Formula, Space group, Theory, Remark, Result
rhombohedral Re₂Y, R3̄m, r2SCAN, -, unit cell volume (hexagonal axes) 1004 Å³; number of formula units Z 18; volume per atom 18.60 Å³
HfNbN2, P4/mmm, PBE, -, conventional cell volume 45.00 Å³; number of formula units Z 1; volume per atom 11.25 Å³
TiPdCuIn, F-43m, vdW-DF-cx, -, conventional cell volume (Z = 4) 250.8 Å³
tetragonal GaLiS₂, I4̄2d, r2SCANh, -, unit cell volume (Z = 4) 319.7 Å³
orthorhombic Al₃N₂P, Cmc2₁, HSE06, -, volume of the conventional unit cell 310.4 Å³; number of atoms in the cell 24; volume per atom 12.93 Å³
hexagonal Re₃C, P6₃/mmc, r2SCAN, -, cell volume 98.88 Å³; number of atoms in the cell 8; volume per atom 12.36 Å³
Si2Al3, R-3m, r2SCAN, -, "unit cell volume (hexagonal axes, Z = 3) 224.8 Å³"
Zr4Mo3WSi4, C2/m, r2SCAN, -, cell volume 413.2 Å³; number of formula units Z 2
Au3Zn, I4/mmm, r2SCAN+SOC, -, unit cell volume (8 atoms) 132.2 Å³; volume per atom 16.53 Å³
orthorhombic BiPbCaBa, Pmmm, MS-B86bl, -, volume of the conventional unit cell (4 atoms) 140.8 Å³; volume per atom 35.21 Å³
Mg2ZrO4, Pbam, PBEsol, -, unit cell volume (Z = 2) 159.8 Å³
rhombohedral Ag₃Rb₃Sb₂, R3̄m, LDA, -, volume of the conventional unit cell (hexagonal axes) 740.0 Å³; number of atoms in the cell 24
Li3TcO4, I-42m, r2SCAN, -, unit cell volume 177.3 Å³; number of atoms in the cell 16
Cs4SnPb3Sb4, P3m1, PET-MAD-S 1.6 (machine-learned potential), -, cell volume V (Z = 1) 514.0 Å³; volume per atom 42.84 Å³
tetragonal SrTl₂I₄, I4/mmm, r2SCAN+rVV10, -, cell volume V 552.3 Å³; number of formula units Z 2; volume per atom 39.45 Å³
Sn3SiS8, Pmmm, SevenNet-0 (machine-learned potential), doubtful: it relaxed to a cell whose proportions differ from the given one's by over 8%, unit-cell volume 289.5 Å³; number of formula units Z 1; volume per atom 24.13 Å³
rhombohedral NaRbO₈Br₂, R3m, MACE-MPA-0+D3(BJ) (machine-learned potential), -, unit cell volume (hexagonal axes) 686.0 Å³; number of formula units Z 3; volume per atom 19.06 Å³
orthorhombic SrB₄O₇, Pmn2₁, "PET-MAD (a learned potential that was trained on r2SCAN), at its own relaxed structure and not DFT's", -, unit-cell volume (24 atoms) 200.9 Å³
cubic VMgO₂, Fd3̄m, r2SCAN+U, -, conventional cell volume (64 atoms) 619.5 Å³
rhombohedral AlGa₂B₂Sb₅, R3m, HSE06, -, "conventional cell volume (hexagonal axes, Z = 3) 730.8 Å³"
monoclinic BaZn₂As₂O₈, P2₁/c, HSE06, -, volume of the unit cell 843.4 Å³; number of atoms in the cell 52
KRb3Sr4Bi3As, I4mm, r2SCAN, -, conventional cell volume 1095 Å³; number of atoms in the cell 24
wurtzite InP, P63mc, PBE, -, volume of the unit cell (4 atoms) 105.8 Å³
tetragonal InAg₂O₄, I4₁/a, MACE-MPA-0 (machine-learned potential), -, volume of the unit cell 347.7 Å³; number of formula units Z 4